orthorhombic GeMo$_2$N$_4$ (Aem2) | r²SCAN | volume: 11.3 Å³ per atom
monoclinic La$_4$Fe$_6$O$_{15}$ (Cm) | r²SCAN | volume: 13.6 Å³ per atom
cubic K$_{10}$SrSi$_{12}$ (I$\bar{4}$3m) | r²SCAN | volume: 29.6 Å³ per atom
tetragonal VIr$_2$Zn (P4/mmm), under biaxial strain of +2% in the (001) plane | PET-OMat-S (machine-learned potential) | volume: 14.2 Å³ per atom